Simulation summary

| Crystal | Symmetry | System | Method | Remark | Result |
|---|---|---|---|---|---|
| Ge(SO3)2 | P21/c | C on O's site, site 4e at 0.28 0.17 0.97 | HSE06 hybrid DFT | - | (+/0) CTL above the VBM 2.58 eV; donor ionization energy (+/0) 2.49 eV; acceptor ionization energy (0/-) 4.06 eV; (0/-) CTL below the CBM 1.01 eV; (-/2-) CTL above the VBM 4.51 eV; (-/2-) CTL below the CBM 0.56 eV |
| Ga7AlP8 | F-43m, #216 | P-on-Ga antisite defect, 4a site at (0, 0, 0) | r2SCAN with HSE06 band edges | - | (2+/+) CTL above the VBM 0.95 eV; (2+/+) CTL below the CBM 1.32 eV; (+/0) CTL above the VBM 1.30 eV; donor ionization energy (+/0) 0.97 eV; acceptor ionization energy (0/-) 1.95 eV; (0/-) CTL below the CBM 0.32 eV |
| Cs2Sn(NH2)6 | P-3, #147 | Cs vacancy | r2SCAN+rVV10 with HSE06 band edges | further charges may be stable | acceptor ionization energy (0/-) 1.61 eV; (0/-) CTL below the CBM 2.64 eV |
| Ba2OTe | P4/nmm, #129 | F substitutional on Te | r2SCAN+rVV10 with HSE06 band edges | - | (+/0) CTL above the VBM 2.35 eV |
| Mg2Zn3SeS4 | I-4m2, #119 | Li substitutional on Zn, site multiplicity 4, Wyckoff letter e, coordinates 0 0 0.41 | r2SCAN with HSE06 band edges | - | acceptor ionization energy (0/-) 0.59 eV; (0/-) CTL below the CBM 2.94 eV |
| K3P6N11 | P4_132, #213 | K self-interstitial | r2SCAN with HSE06 band edges | - | (+/0) CTL above the VBM 4.96 eV |
| MgZnO2 | P3m1, #156 | Al substitutional on Zn | r2SCAN with HSE06 band edges | further charges may be stable | (+/0) CTL above the VBM 3.46 eV; donor ionization energy (+/0) 0.08 eV |
| Ag2AlBSe4 | I-4, #82 | Si substitutional on Al | HSE06 hybrid DFT | - | (+/-) CTL above the VBM 1.83 eV; (+/-) CTL below the CBM 0.54 eV |
| Sr3In2P4 | Pnnm, #58 | P self-interstitial | r2SCAN+rVV10 with HSE06 band edges | - | (+/0) CTL above the VBM 0.51 eV; donor ionization energy (+/0) 0.82 eV; acceptor ionization energy (0/-) 0.97 eV; (0/-) CTL below the CBM 0.36 eV |
| CaSe2O5 | Pbca, #61 | N substitutional on O, 8c site (0.24, 0.13, 0.77) | r2SCAN with HSE06 band edges | - | acceptor ionization energy (0/-) 1.79 eV; (0/-) CTL below the CBM 3.11 eV |
| Ba2Zr7O16 | R-3, #148 | O vacancy, crystallographic site 18f, atomic coordinates (0.01, 0.29, 0.14) | HSE06 hybrid DFT | further charges may be stable | (2+/+) CTL above the VBM 3.78 eV; (2+/+) CTL below the CBM 1.64 eV; (+/0) CTL above the VBM 3.99 eV; donor ionization energy (+/0) 1.44 eV |
| CaV2O6 | C2/m | interstitial H | HSE06 hybrid DFT | - | (+/0) CTL above the VBM 2.62 eV; donor ionization energy (+/0) 1.88 eV |